At the r2SCAN+U level, Cu2CrTi3(PO4)6 in R3 shows a site moments (Cr) of 2.39 μB.
According to r2SCAN+rVV10, chalcopyrite MgGeAs2(100) grown on rhombohedral MgCN2(01-12) has a work of separation of 0.512 J/m², a shortest distance across of 2.15 Å and an interface dipole of 0.976 eV.
At the r2SCAN and r2SCAN+rVV10 level, Mg(H2PO4)2·2H2O in P21/c shows a highest polar longitudinal frequency of 3430 cm-1.
According to r2SCAN, MnTiSb in Pnma has an electrons per atom (filled shells, Ti 3d) of 3.0, a band centre from the Fermi level (filled shells, Ti 3d) of -1.93 eV, an electrons per atom (filled shells, Mn 3d) of 5.8, a band centre from the Fermi level (filled shells, Mn 3d) of -2.91 eV, an electrons per atom (filled shells, Sb 5s) of 1.6 and a band centre from the Fermi level (filled shells, Sb 5s) of -10.82 eV.
At the SevenNet-0 (machine-learned potential) level, Zn3Au2Pt in P4/mmm (on the lattice of NiAu2Zn3) shows a lowest optical phonon at the zone centre (negative if imaginary) of 36.25 cm⁻¹.
At the HSE06 with spin–orbit coupling level, electrons in the conduction band of sodium tetratungstate in C2/m shows a Seebeck coefficient at 900 K (doping 1e+18 per cm³) of -652 μV/K, a Seebeck coefficient at 900 K (doping 1e+19 per cm³) of -454 μV/K, a Seebeck coefficient at 900 K (doping 1e+20 per cm³) of -256 μV/K and a Seebeck coefficient at 900 K (doping 1e+21 per cm³) of -64 μV/K.
At the HSE06 level, Rh6NbHf in P4/mmm shows a density of states within about 0.2 eV of the Fermi level of 0.422 states/eV per atom.
At the r2SCAN level, Co3CrV2 in Cmmm shows a states at the Fermi level per eV per atom of its element (V 3d) of 1.56, a states at the Fermi level per eV per atom of its element (Cr 3d) of 0.77 and a states at the Fermi level per eV per atom of its element (Co 3d) of 0.34.
According to r2SCAN+rVV10 shifted to the HSE06 gap, C5H4N4O in C2/c has a refractive index at long wavelengths of 1.85, an electronic permittivity of 3.41, a refractive index at 589 nm of 1.91, a birefringence at long wavelengths of 0.362, a birefringence at 589 nm of 0.415 and a Abbe number of 18.
According to MACE-MPA-0 (machine-learned potential), a substitutional Sr impurity at the Pr site in Ni2PrGe2 in I4/mmm (1 in 5) has a substitution energy of 1.03 eV.
At the r2SCAN level, WZrSrO6 in P-31c (at 600 K) shows an isochoric heat capacity of 2.62 MJ/(m³ K).
According to r2SCAN+U+rVV10 shifted to the HSE06 gap, CrCa2NaCl8 in P2/m has a refractive index at long wavelengths of 1.76, an electronic permittivity of 3.09, a refractive index at 589 nm of 1.79, a birefringence at long wavelengths of 0.020, a birefringence at 589 nm of 0.020 and a Abbe number of 28.
At the r2SCAN level, Al4Ti3Ru in P4/mmm shows a density of states within about 0.2 eV of the Fermi level of 0.811 states/eV per atom, a shear modulus (Hill average) of 62.83 GPa, a Young's modulus (Hill average) of 163.9 GPa, an elastic constant C11 of 199.9 GPa, an elastic constant C12 of 99.66 GPa and an elastic constant C13 of 125.2 GPa.
According to r2SCAN, Sc3In2N5 in C2/m has a lattice constant a of 10.70 Å, a lattice constant b of 3.232 Å, a lattice constant c of 7.868 Å, a density of 6.070 g/cm³, a mean distance to the nearest neighbour of 2.246 Å and a β of the conventional cell of 119.1 °.
According to r2SCAN, RuRb2Cs2O4 in C2/m has a mean Bader basin volume (Cs) of 34.1 Å³, a mean Bader basin volume (Rb) of 26.1 Å³, a mean Bader basin volume (Ru) of 18.7 Å³ and a mean Bader basin volume (O) of 16.4 Å³.
According to r2SCAN+rVV10, La2SbTe in P4/mmm has a volume of 34.2 Å³ per atom.
According to r2SCAN+rVV10, ReCsH2Br8 in C2/m has a plasma frequency of 0.86 eV, a rms Fermi velocity of 1.79 ×10⁵ m/s, a resistivity times mean free path of 130 ×10⁻¹⁶ Ω m², a lowest plasma frequency of 0.36 eV, a highest plasma frequency of 1.13 eV and a resistivity times mean free path along best axis of 77.2 ×10⁻¹⁶ Ω m².
According to r2SCAN, CdNiSnSe4 in I-4 (remark: not the ground state) has a largest spin moment on one atom of 1.284 μB.
According to r2SCAN, Ni3Co2 in C2/m has a mean Bader charge (Co) of 0.11 e and a mean Bader charge (Ni) of -0.07 e.
At the HSE06 level, Bi4Sn2ZnHg in I-4 shows a volume of 36.5 Å³ per atom.
At the r2SCAN level, AlZnPt2Sr in I-4m2 shows a nearest neighbours (Pt–Al) of 2.54 Å, a nearest neighbours (Pt–Zn) of 2.54 Å and a nearest neighbours (Sr–Pt) of 3.27 Å.
At the r2SCAN shifted to the HSE06 gap level, CaAl2O7B2 in R-3c shows an onset of direct absorption at 1 per μm of 6.87 eV, a calculated onset above band gap of 0.28 eV, an onset of direct absorption at 10 per μm of 8.33 eV, a direct absorption at 589 nm of 0.00 per μm and an efficiency of an ideal solar cell 0.5 μm thick by direct absorption of 0.0 %.
According to r2SCAN with spin–orbit coupling, free holes in PbP7 in P2_1/c (remark: The undoped crystal's own electrons and holes change the coefficient by 10 μV/K or more up to 10¹⁸ per cm³ at 900 K, and the second set's often at heavier doping and lower temperature too. Those values hang on the gap, and on giving electrons and holes the same relaxation time. r2SCAN usually makes a gap too narrow. HSE06 gives these bands a gap of 1.21 eV) has a Seebeck coefficient at 300 K (doping 1e+18 per cm³) of 472 μV/K, a Seebeck coefficient at 300 K (doping 1e+19 per cm³) of 280 μV/K, a Seebeck coefficient at 300 K (doping 1e+20 per cm³) of 118 μV/K and a Seebeck coefficient at 300 K (doping 1e+21 per cm³) of 18 μV/K.
According to r2SCAN, AlCu6Y2 in P-3m1 has a mean Bader basin volume (Y) of 15.1 Å³, a mean Bader basin volume (Cu) of 16.7 Å³ and a mean Bader basin volume (Al) of 13.1 Å³.